With DFT-PBEsol, we obtain for Nb2MoCu (space group P4/mmm) a conventional cell volume of 62.08 Å³ and a number of formula units Z of 1.

Calculations on Be2Zn2TeS3 (space group Pm) with r2SCAN+SOC yield a cell volume V of 150.9 Å³ and a number of atoms in the cell of 8.

With MACE-MPA-0 (machine-learned potential), we obtain for AuGaSe2 (space group P3m1) a cell volume (4 atoms) of 105.4 Å³.

Calculations on In2Al4N3P3 (space group Cm) with DFT-r2SCAN yield a unit cell volume (24 atoms) of 397.0 Å³.

Calculations on hexagonal germania with AM05 yield a conventional cell volume (Z = 3) of 126.1 Å³.

Calculations on Li3Sc3Pd2PtSi3 (space group Imm2) with DFT-r2SCAN yield a conventional cell volume (24 atoms) of 354.3 Å³.

Calculations on HfZrNb2O8 (space group Cm) with DFT-PBEsol (remark: doubtful: this method may have relaxed the cell to another structure than the given one) yield a volume of the unit cell (24 atoms) of 319.5 Å³ and a volume per atom of 13.31 Å³.

With MS-PBEl, we obtain for Hf5In (space group Cmmm) a unit cell volume (12 atoms) of 259.0 Å³.

With DFT-r2SCAN, we obtain for Cs2RbBiF6 (space group P2_1/c) a conventional cell volume (Z = 2) of 466.0 Å³ and a volume per atom of 23.30 Å³.

Calculations on Zr2TiNi2Pd2As4 (space group Pm) with DFT-r2SCAN yield a unit cell volume (Z = 1) of 182.7 Å³.

With DFT-r2SCAN, we obtain for Cu12PdO4(PO4)3 (space group Cm) a cell volume V (64 atoms) of 748.8 Å³.

With DFT-r2SCAN, we obtain for AgLu2AsSe2 (space group I-4m2) a cell volume V (12 atoms) of 359.1 Å³ and a volume per atom of 29.92 Å³.